DFT results

* Ga₂FeTe₄ in P-42m, #111: PET-OMat-S (machine-learned potential) (remark: not the ground state) volume of the conventional unit cell 218.0 Å³, number of atoms in the cell 7, volume per atom 31.14 Å³
* Al₄Ga₃Ca in P4/mmm, #123: r2SCAN+D4 volume of the unit cell 153.9 Å³, number of atoms in the cell 8
* Ba₄P₂S in Fd-3m, #227: r2SCAN-L unit cell volume (56 atoms) 2340 Å³
* Mo₄NbTi in F-43m, #216: r2SCAN conventional cell volume (Z = 4) 406.6 Å³
* MgIn3 in Pm-3m: PBEsol conventional cell volume (Z = 1) 95.38 Å³
* ω-Fe: PBEsol (remark: doubtful) cell volume V (3 atoms) 30.96 Å³
* Te₃Se in C2/m, #12: r2SCAN+rVV10 unit cell volume 236.6 Å³, number of formula units Z 2, volume per atom 29.57 Å³
* Fe₂K₃O₄ in Fdd2, #43: r2SCAN+U conventional cell volume (72 atoms) 1147 Å³, volume per atom 15.93 Å³